K4OsO4 (C2/m) by r²SCAN => 3p orbital population per K atom (occupied states) 5.9, DOS-weighted average of E − E_VBM over occupied K 3p states -14.18 eV, 5d orbital population per Os atom (occupied states) 5.6, DOS-weighted average of E − E_VBM over occupied Os 5d states -3.64 eV, 2p orbital population per O atom (occupied states) 5.0, DOS-weighted average of E − E_VBM over occupied O 2p states -3.40 eV
monoclinic Y2PtGe (P21/m, #11) by r²SCAN => 4p orbital population per Ge atom (occupied states) 3.3, occupied Ge 4p band center relative to the Fermi level -2.28 eV
cubic calcium scandate (CaSc2O4) (Fd-3m, #227) by r²SCAN => 3d orbital population per Sc atom (occupied states) 1.2, DOS-weighted average of E − E_VBM over occupied Sc 3d states -1.98 eV, 2p orbital population per O atom (occupied states) 5.1, DOS-weighted average of E − E_VBM over occupied O 2p states -1.47 eV
monoclinic KPb2LaBr8 (P2/m, #10) by r²SCAN+rVV10 => 3p orbital population per K atom (occupied states) 6.0, DOS-weighted average of E − E_VBM over occupied K 3p states -11.94 eV, 6s orbital population per Pb atom (occupied states) 2.0, DOS-weighted average of E − E_VBM over occupied Pb 6s states -6.32 eV, 6p orbital population per Pb atom (occupied states) 1.3, 5d orbital population per La atom (occupied states) 1.6
La3YCo2 (C2/m) by r²SCAN => 3d orbital population per Co atom (occupied states) 8.0, occupied Co 3d band center relative to the Fermi level -1.57 eV
monoclinic phospham (PN2H) (P2/c, #13) by r²SCAN => 3p orbital population per P atom (occupied states) 1.5, DOS-weighted average of E − E_VBM over occupied P 3p states -7.02 eV, 2p orbital population per N atom (occupied states) 4.4, DOS-weighted average of E − E_VBM over occupied N 2p states -3.98 eV, 1s orbital population per H atom (occupied states) 0.4, DOS-weighted average of E − E_VBM over occupied H 1s states -7.44 eV
monoclinic C18H10Br2N2O4 (P21/c, #14) by r²SCAN+rVV10 => 2p orbital population per C atom (occupied states) 2.6, DOS-weighted average of E − E_VBM over occupied C 2p states -5.13 eV, 1s orbital population per H atom (occupied states) 0.6, DOS-weighted average of E − E_VBM over occupied H 1s states -5.95 eV, 2p orbital population per O atom (occupied states) 4.5, DOS-weighted average of E − E_VBM over occupied O 2p states -4.45 eV
monoclinic Ni5IrSe12 (C2/m, #12) by r²SCAN+rVV10 => 3d orbital population per Ni atom (occupied states) 8.6, occupied Ni 3d band center relative to the Fermi level -2.87 eV, 5d orbital population per Ir atom (occupied states) 7.6, occupied Ir 5d band center relative to the Fermi level -2.89 eV, 4p orbital population per Se atom (occupied states) 4.3, occupied Se 4p band center relative to the Fermi level -3.64 eV
triclinic C11H6ClMnO4S (P-1, #2) by r²SCAN+rVV10 => 3d orbital population per Mn atom (occupied states) 6.0, DOS-weighted average of E − E_VBM over occupied Mn 3d states -1.73 eV, 1s orbital population per H atom (occupied states) 0.7, DOS-weighted average of E − E_VBM over occupied H 1s states -5.73 eV, 2p orbital population per C atom (occupied states) 2.6, DOS-weighted average of E − E_VBM over occupied C 2p states -5.09 eV
tetragonal Cu4NiSe4 (I-42m, #121) by r²SCAN => 3d orbital population per Cu atom (occupied states) 9.6, occupied Cu 3d band center relative to the Fermi level -2.66 eV, 3d orbital population per Ni atom (occupied states) 8.8, occupied Ni 3d band center relative to the Fermi level -1.98 eV, 4p orbital population per Se atom (occupied states) 4.8, occupied Se 4p band center relative to the Fermi level -3.86 eV
Rb3Zn2MnF9 (P-3m1) by r²SCAN+U => 4p orbital population per Rb atom (occupied states) 6.0, DOS-weighted average of E − E_VBM over occupied Rb 4p states -9.17 eV, 3d orbital population per Zn atom (occupied states) 10, DOS-weighted average of E − E_VBM over occupied Zn 3d states -4.68 eV, 3d orbital population per Mn atom (occupied states) 5.1, DOS-weighted average of E − E_VBM over occupied Mn 3d states -1.81 eV
trigonal DyFe3(BO3)4 (P3121, #152) by r²SCAN+U => 2p orbital population per O atom (occupied states) 5.0, DOS-weighted average of E − E_VBM over occupied O 2p states -3.15 eV